Crystal & Space group & Theory & Result \\
\hline
MnFr$_{2}$Br$_{6}$ & Fm$\bar{3}$m & r²SCAN+U+rVV10 & mean Bader charge (Fr) 0.86 e; mean Bader charge (Mn) 1.45 e; mean Bader charge (Br) -0.53 e \\
Ga$_{5}$Rh$_{6}$Fe & Cmmm & DFT (r2SCAN) & mean Bader charge (Fe) 0.75 e; mean Bader charge (Rh) -0.67 e; mean Bader charge (Ga) 0.65 e \\
WRbCsS$_{4}$ & P2$_{1}$/m & r²SCAN+rVV10 & mean Bader charge (Cs) 0.84 e; mean Bader charge (Rb) 0.83 e; mean Bader charge (W) 1.82 e; mean Bader charge (S) -0.87 e \\
CsRbAuAs & P21/m & r²SCAN+rVV10 & mean Bader charge (Cs) 0.71 e; mean Bader charge (Rb) 0.74 e; mean Bader charge (Au) -0.55 e; mean Bader charge (As) -0.90 e \\
AlNiTi$_{2}$ & I4/mmm & DFT (r2SCAN) & mean Bader charge (Ti) 0.68 e; mean Bader charge (Ni) -1.70 e; mean Bader charge (Al) 0.34 e \\
SbPO$_{2}$F$_{6}$ & P$\bar{1}$ & r²SCAN+rVV10 & mean Bader charge (Sb) 3.37 e; mean Bader charge (P) 3.96 e; mean Bader charge (O) -1.47 e; mean Bader charge (F) -0.73 e \\
ScTl$_{3}$Se$_{3}$ & P2$_{1}$/m & r²SCAN+rVV10 & mean Bader charge (Tl) 0.48 e; mean Bader charge (Sc) 1.80 e; mean Bader charge (Se) -1.08 e \\
AlFeCo$_{2}$ & P4/mmm & DFT (r2SCAN) & mean Bader charge (Co) -1.09 e; mean Bader charge (Fe) 0.29 e; mean Bader charge (Al) 1.89 e \\
NiIr6Ga5 & Immm & DFT (r2SCAN) & mean Bader charge (Ni) 0.41 e; mean Bader charge (Ir) -0.82 e; mean Bader charge (Ga) 0.91 e \\
AcNiZn & P-6m2 & DFT (r2SCAN) & mean Bader charge (Ac) 1.49 e; mean Bader charge (Ni) -0.94 e; mean Bader charge (Zn) -0.55 e \\
Al$_{2}$Rb$_{2}$P$_{2}$S$_{9}$ & Pmn2$_{1}$ & r²SCAN+rVV10 & mean Bader charge (Rb) 0.86 e; mean Bader charge (Al) 2.34 e; mean Bader charge (P) 1.63 e; mean Bader charge (S) -1.07 e \\
C4H12F3FeN2O4S & P-1 & r²SCAN+rVV10 & mean Bader charge (F) -0.75 e \\
Mn2Pt5Cu & I4/mmm & DFT (r2SCAN) & mean Bader charge (Mn) 1.08 e; mean Bader charge (Pt) -0.49 e; mean Bader charge (Cu) 0.28 e \\
Zn$_{2}$Ni$_{2}$Sc & C2/m & DFT (r2SCAN) & mean Bader charge (Sc) 1.53 e; mean Bader charge (Ni) -0.61 e; mean Bader charge (Zn) -0.15 e \\
Ti$_{2}$Zr & Cmcm & DFT (r2SCAN) & mean Bader charge (Zr) -0.24 e; mean Bader charge (Ti) 0.12 e \\
Cs2ScGaS4 & Fddd & r²SCAN+rVV10 & mean Bader charge (Cs) 0.83 e; mean Bader charge (Sc) 1.76 e; mean Bader charge (Ga) 1.22 e; mean Bader charge (S) -1.16 e \\